Nb₃V₂W₃ [#71]
functional: PET-MAD-S 1.6 (machine-learned potential)
volume of the conventional unit cell: 260.3 Å³
number of formula units Z: 2

Au₃VSe₄ [#215]
functional: r²SCAN+rVV10
volume of the conventional unit cell: 210.8 Å³
number of atoms in the cell: 8

Sr₂HfTiO₆ [#87]
functional: DFT-PBE
volume of the conventional unit cell (20 atoms): 261.5 Å³

In₂GeSTe₂ [#42]
functional: PET-OMAD-S (machine-learned potential)
volume of the conventional unit cell (Z = 4): 612.4 Å³

NaLiSiF₆ [#149]
functional: r²SCANh
volume of the conventional unit cell: 99.54 Å³
number of formula units Z: 1

InGaAl₂O₆ [#8]
functional: DFT-PBEsol
volume of the conventional unit cell: 219.0 Å³
number of formula units Z: 2

Li₃Ag [#139]
functional: DFT-PBE
volume of the conventional unit cell (Z = 2): 136.3 Å³

Rb₅AsSe₄ [#4]
functional: HSE06+D3
volume of the conventional unit cell: 716.0 Å³
number of formula units Z: 2
volume per atom: 35.80 Å³

Ga₆N₅As [#157]
functional: r²SCAN+D3(BJ)
volume of the conventional unit cell (Z = 1): 152.8 Å³

V₄C₃ [#166]
functional: DFT-r2SCAN
volume of the conventional unit cell (hexagonal axes, Z = 3): 204.1 Å³
volume per atom: 9.717 Å³

MgNb₃O₈ [#8]
functional: DFT-r2SCAN
volume of the conventional unit cell (Z = 2): 319.7 Å³

CaTiPt2Zn [I-4m2]
functional: DFT-r2SCAN
volume of the conventional unit cell (Z = 2): 190.6 Å³

ZnHg₄SSeTe₃ [#8]
functional: MACE-MPA-0 (machine-learned potential)
volume of the conventional unit cell: 638.3 Å³
number of atoms in the cell: 20

Ba₂GeTe [#63]
functional: r²SCAN+rVV10
volume of the conventional unit cell (Z = 4): 615.8 Å³

rhombohedral perovskite cesium germanium bromide
functional: r²SCAN+D3
volume of the conventional unit cell (hexagonal axes, 15 atoms): 530.2 Å³

SrMgAu₂Zn₂ [#164]
functional: OFR2
volume of the conventional unit cell: 123.1 Å³
number of formula units Z: 1
volume per atom: 20.52 Å³

Ca5ZnO6 [P-6m2]
functional: optB88-vdW
volume of the conventional unit cell (Z = 1): 191.3 Å³

Zn₂AsF [#160]
functional: SevenNet-l3i5 (machine-learned potential)
volume of the conventional unit cell (hexagonal axes): 210.4 Å³
number of formula units Z: 3

CaCu5-type SrPt₅
functional: DFT-r2SCAN
volume of the conventional unit cell: 112.1 Å³
number of formula units Z: 1
volume per atom: 18.69 Å³

NdScSi [#139]
functional: DFT-PBEsol
volume of the conventional unit cell: 282.1 Å³
number of atoms in the cell: 12
volume per atom: 23.51 Å³

Y₄PdAl₃ [#123]
functional: DFT-r2SCAN
volume of the conventional unit cell: 183.4 Å³
number of atoms in the cell: 8

Na₂HgO₂ [#139]
functional: DFT-PBE
volume of the conventional unit cell: 161.9 Å³
number of atoms in the cell: 10

La3Ir5Al6 [Pmmn]
functional: DFT-r2SCAN
volume of the conventional unit cell (Z = 2): 526.7 Å³

SrBeI4 [P21/m]
functional: r²SCAN+rVV10
volume of the conventional unit cell: 461.4 Å³
number of atoms in the cell: 12